First-principles data

We ran TPSS on intermetallic Rb3K2LiBi2 (space group R-3m, No. 166) and found that its unit cell volume (hexagonal axes) is 1035 Å³ and its number of formula units Z is 3.
We ran r2SCANh on ZrNbO3N (space group P21, No. 4) and found that its unit cell volume is 135.0 Å³ and its number of formula units Z is 2.
We ran r2SCAN+rVV10 on La3Bi (space group Pm-3m) and found that its unit cell volume (4 atoms) is 127.4 Å³.
We ran r2SCAN+rVV10 on As4Te3 (space group R-3m, No. 166) and found that its unit cell volume (hexagonal axes, 21 atoms) is 539.9 Å³.
We ran r2SCAN on Cu6Sn4Si6P12S (space group I-43m, No. 217) and found that its unit cell volume (Z = 2) is 1084 Å³.
We ran r2SCAN on scandium cobalt germanide (ScCoGe2) (space group Immm, No. 71) and found that its unit cell volume is 508.8 Å³ and its number of formula units Z is 8.
When TaPt2Se2S3Te (space group Cm, No. 8) is calculated with HSE06+D3(BJ), the unit cell volume is 354.5 Å³ and the number of formula units Z is 2.
We ran r2SCAN+U+rVV10 on potassium calcium manganese chloride (K2CaMnCl6) (space group R-3, No. 148) and found that its unit cell volume (hexagonal axes, Z = 3) is 796.8 Å³.
When iron aluminum silicide (Fe4AlSi3) (space group P4/mmm, No. 123) is calculated with PBEsol, the unit cell volume is 83.12 Å³ and the number of formula units Z is 1.
We ran r2SCANh on IrTaO4 (space group I41md) and found that its unit cell volume (24 atoms) is 270.7 Å³ and its volume per atom is 11.28 Å³.
When CdSn3Se4 (space group P4/mmm) is calculated with PBEsol, the unit cell volume (Z = 1) is 202.8 Å³ and the volume per atom is 25.35 Å³.
We ran PET-OMat-S+D3(BJ) (machine-learned potential) on Mg2SiS4 (space group P-3m1) and found that its unit cell volume is 271.7 Å³ and its number of formula units Z is 2.